- AuPd3 (Cmmm, orthorhombic): MACE-MPA-0 (machine-learned potential) average volume per atom 16.1 Å3/atom
- distorted infinite-layer CaFeO2, at T = 600 K: r2SCAN+U lattice thermal conductivity along the a axis 5.0 W/mK, b-direction phonon thermal conductivity kph 5.0 W/mK, κ_lat (c axis) 3.1 W/mK
- PbGdAuTe3 (Cmcm, orthorhombic): r2SCAN+rVV10 unsigned on-site spin magnetic moment (Gd, w/ SOC) 7.01 Bohr magnetons
- R-3 BaSnF6(01-12)/P6_3/mmc BaAgP(10-12) interface: r2SCAN+rVV10 with HSE06 band edges VBO (BaSnF6 relative to BaAgP) -7.31 eV, CBO (BaSnF6 relative to BaAgP) -0.29 eV
- Mg2ZnRuO6 (R3, rhombohedral): HSE06 calculated minimum vertical gap between the valence and conduction bands 0.75 eV
- a-SiTeSe (atomic ratio Si:Te:Se = 33:49:18): r2SCAN+rVV10 (remark: a learned potential made the glass) average Se Born effective charge Z* -1.36 e, average Si Born effective charge Z* 1.86 e, average Te Born effective charge Z* -0.75 e
- Ga3AlNP3 (Amm2, orthorhombic): LDA (remark: doubtful: it includes the strain energy of another functional's geometry) E_form -0.44 eV per atom
- NbVF6 (P-1, triclinic): r2SCAN+U modulus of elasticity in shear 17.3 GPa, E-modulus 37.7 GPa, Poisson ratio 0.09, volumetric mass density 3.70 g/cm^3, B 10.1 GPa, Ranganathan–Ostoja-Starzewski anisotropy index 11
- Ba2SrAlO (P4/mmm, tetragonal): r2SCAN+rVV10 average net Bader charge per Ba atom 1.11 e, average net Bader charge per Sr atom 1.29 e, average net Bader charge per Al atom -2.00 e, average net Bader charge per O atom -1.52 e
- Tl2MgNiAl10F36 (P-1, triclinic): r2SCAN bulk modulus K 56 GPa
- (NH4)2NaFeF6 (Fm-3m): r2SCAN+U average net Bader charge per Na atom 0.91 e, average net Bader charge per Fe atom 2.10 e, average net Bader charge per N atom -1.13 e, average net Bader charge per H atom 0.50 e, average net Bader charge per F atom -0.80 e
- Ti1.167Nb3.833Te4 (I4/m), random alloy: r2SCAN mixing enthalpy -10.4 meV atom⁻¹, mixing enthalpy interaction parameter -0.105 eV per shared site, volumetric mass density 7.45 g/cm^3, V/V_Vegard − 1 -3.7 %